Simulation summary

c-Zr₃N₄, point defect P_N, atomic chemical potentials pinned by the products of host decomposition by r2SCAN with HSE06 band edges → formation energy with Fermi level at valence band top (charge +2) 4.40 eV, formation energy with Fermi level at valence band top (charge +1) 5.74 eV, formation energy with Fermi level at valence band top (charge 0) 5.62 eV
PdSeO₃ in P2₁/m, point defect Cl_O, 4f position, fractional coordinates 0.3, 0.54, 0.29, host decomposition products as atomic reservoirs by r2SCAN+rVV10 with HSE06 band edges (remark: further charges may be stable) → formation energy with Fermi level at valence band top (charge +1) 0.82 eV, formation energy with Fermi level at valence band top (charge 0) 2.00 eV
Li₂MgSi in P-43m, point defect Mgᵢ, optimal growth conditions for forming the defect by r2SCAN with HSE06 band edges (remark: further charges may be stable) → formation energy with Fermi level at valence band top (charge +1) 2.44 eV, formation energy with Fermi level at valence band top (charge 0) 2.91 eV
Ca₂HfO₄ in Pbam, point defect N_O, at (0.23, 0.04, 0), Wyckoff 4g, synthesis conditions most conducive to this defect by r2SCAN with HSE06 band edges → formation energy with Fermi level at valence band top (charge 0) 2.01 eV, formation energy with Fermi level at valence band top (charge -1) 4.02 eV
ordered Cd₀.₈Zn₀.₂Te in R3m, point defect Zn_Cd, 3a site at x = 0, y = 0, z = 0, growth conditions giving the lowest defect formation energy by r2SCAN+rVV10 with HSE06 band edges → formation energy with Fermi level at valence band top (charge 0) 0.01 eV
CdGeN₂ in I-42d, point defect V_N, atomic chemical potentials pinned by the products of host decomposition by r2SCAN with HSE06 band edges → formation energy with Fermi level at valence band top (charge +3) -0.66 eV, formation energy with Fermi level at valence band top (charge +2) -0.16 eV, formation energy with Fermi level at valence band top (charge +1) 0.35 eV, formation energy with Fermi level at valence band top (charge 0) 2.35 eV
Sr₇GeN₆ in Pbcn, point defect V_Ge, atomic chemical potentials pinned by the products of host decomposition by r2SCAN with HSE06 band edges → formation energy with Fermi level at valence band top (charge +4) -0.33 eV, formation energy with Fermi level at valence band top (charge +3) 0.19 eV, formation energy with Fermi level at valence band top (charge +2) 1.63 eV, formation energy with Fermi level at valence band top (charge +1) 2.62 eV, formation energy with Fermi level at valence band top (charge -1) 5.92 eV, formation energy with Fermi level at valence band top (charge -2) 8.13 eV
Pr₅Si₂O₈(SeO₃)₃F in P-1, point defect O_F, optimal growth conditions for forming the defect by r2SCAN with HSE06 band edges → formation energy with Fermi level at valence band top (charge 0) 1.20 eV, formation energy with Fermi level at valence band top (charge -1) 2.51 eV
Ga₃Al₂P₃S₃ in Pmm2, point defect V_Al, optimal growth conditions for forming the defect by r2SCAN with HSE06 band edges → formation energy with Fermi level at valence band top (charge +3) 2.20 eV, formation energy with Fermi level at valence band top (charge +2) 2.64 eV, formation energy with Fermi level at valence band top (charge +1) 2.44 eV, formation energy with Fermi level at valence band top (charge 0) 3.13 eV, formation energy with Fermi level at valence band top (charge -1) 3.91 eV, formation energy with Fermi level at valence band top (charge -2) 5.52 eV
Li₈N₂Se in I4₁md, point defect V_N, optimal growth conditions for forming the defect by r2SCAN with HSE06 band edges → formation energy with Fermi level at valence band top (charge +3) -2.54 eV, formation energy with Fermi level at valence band top (charge +2) -1.95 eV, formation energy with Fermi level at valence band top (charge +1) -0.71 eV, formation energy with Fermi level at valence band top (charge 0) 2.23 eV, formation energy with Fermi level at valence band top (charge -1) 5.46 eV
AgZnPO₄ in P2₁/c, point defect Agᵢ, optimal growth conditions for forming the defect by r2SCAN with HSE06 band edges → formation energy with Fermi level at valence band top (charge +1) -1.12 eV, formation energy with Fermi level at valence band top (charge 0) 1.64 eV, formation energy with Fermi level at valence band top (charge -1) 4.53 eV
CuAlBr4 in P-42c, Si on Al's site, in equilibrium with the phases into which the crystal would decompose by r2SCAN+rVV10 with HSE06 band edges → formation energy with Fermi level at valence band top (charge +1) 0.05 eV, formation energy with Fermi level at valence band top (charge 0) 2.18 eV, formation energy with Fermi level at valence band top (charge -1) 4.50 eV
Ba₂OSe in Pmn2₁, point defect N_O, optimal growth conditions for forming the defect by r2SCAN+rVV10 with HSE06 band edges (remark: further charges may be stable) → formation energy with Fermi level at valence band top (charge 0) 1.21 eV, formation energy with Fermi level at valence band top (charge -1) 2.55 eV
Y3O4Br in Cmcm, Tb on Y's site, site 8f at 0 0.31 0.6, in the growth that favours it most by r2SCAN with HSE06 band edges → formation energy with Fermi level at valence band top (charge 0) 0.07 eV, formation energy with Fermi level at valence band top (charge -1) 6.00 eV, formation energy with Fermi level at valence band top (charge -2) 12.40 eV
cuspidine-type Pr₄Ga₂O₉, point defect Hᵢ, optimal growth conditions for forming the defect by r2SCAN with HSE06 band edges → formation energy with Fermi level at valence band top (charge +1) -2.40 eV, formation energy with Fermi level at valence band top (charge -1) 4.82 eV
SrAl₂Se₄ in Cccm, point defect Mg_Al, optimal growth conditions for forming the defect by r2SCAN+rVV10 with HSE06 band edges → formation energy with Fermi level at valence band top (charge +3) 1.80 eV, formation energy with Fermi level at valence band top (charge +1) 1.23 eV, formation energy with Fermi level at valence band top (charge 0) 1.26 eV, formation energy with Fermi level at valence band top (charge -1) 2.04 eV
BaHgSe₂ in Pmc2₁, point defect Se_Hg, Wyckoff site 2b, x = 0.5, y = 0.35, z = 0.84, growth conditions minimizing the defect formation energy by r2SCAN+rVV10 with HSE06 band edges (remark: further charges may be stable) → formation energy with Fermi level at valence band top (charge +2) 0.04 eV, formation energy with Fermi level at valence band top (charge +1) 0.33 eV, formation energy with Fermi level at valence band top (charge 0) 0.86 eV, formation energy with Fermi level at valence band top (charge -1) 1.96 eV, formation energy with Fermi level at valence band top (charge -2) 3.05 eV
Au3ScO6 in P-1, N on O's site, site 2i at 0.32 0.65 0.67, in equilibrium with the phases into which the crystal would decompose by r2SCAN with HSE06 band edges → formation energy with Fermi level at valence band top (charge +1) 3.57 eV, formation energy with Fermi level at valence band top (charge 0) 3.87 eV, formation energy with Fermi level at valence band top (charge -1) 5.92 eV
CaAg₂SiSe₄ in I222, point defect Al_Si, optimal growth conditions for forming the defect by r2SCAN+rVV10 with HSE06 band edges (remark: Its formation energy is below zero at every Fermi level, so either the crystal takes up this defect in bulk, or a competing phase that would limit it isn't listed) → formation energy with Fermi level at valence band top (charge 0) -0.35 eV, formation energy with Fermi level at valence band top (charge -1) -0.33 eV
BiPS₄ in Ibca, point defect N_S, Wyckoff position 16f (0.07, 0.0, 0.66), at the chemical potential limit most favorable to the defect by r2SCAN+rVV10 with HSE06 band edges → formation energy with Fermi level at valence band top (charge +3) 0.24 eV, formation energy with Fermi level at valence band top (charge +2) 1.46 eV, formation energy with Fermi level at valence band top (charge -1) 3.21 eV
ordered Mg₀.₇₅Zn₀.₂₅O in Cmmm, point defect Li_Zn, optimal growth conditions for forming the defect by r2SCAN with HSE06 band edges (remark: further charges may be stable) → formation energy with Fermi level at valence band top (charge +1) 1.85 eV, formation energy with Fermi level at valence band top (charge 0) 0.95 eV, formation energy with Fermi level at valence band top (charge -1) 2.02 eV
Zn2GaPN4 in I-4, interstitial H, in the growth that favours it most by r2SCAN with HSE06 band edges → formation energy with Fermi level at valence band top (charge +1) -0.26 eV, formation energy with Fermi level at valence band top (charge -1) 5.79 eV
ordered ZnTe₀.₅Se₀.₅ in P-4m2, point defect N_Te, optimal growth conditions for forming the defect by r2SCAN+rVV10 with HSE06 band edges → formation energy with Fermi level at valence band top (charge 0) 2.39 eV, formation energy with Fermi level at valence band top (charge -1) 2.46 eV
ordered Mg₀.₅Zn₀.₅Se in I-42d, point defect V_Mg, optimal growth conditions for forming the defect by r2SCAN+rVV10 with HSE06 band edges (remark: further charges may be stable) → formation energy with Fermi level at valence band top (charge +3) 1.43 eV, formation energy with Fermi level at valence band top (charge +2) 1.26 eV, formation energy with Fermi level at valence band top (charge 0) 2.50 eV, formation energy with Fermi level at valence band top (charge -1) 2.99 eV, formation energy with Fermi level at valence band top (charge -2) 4.55 eV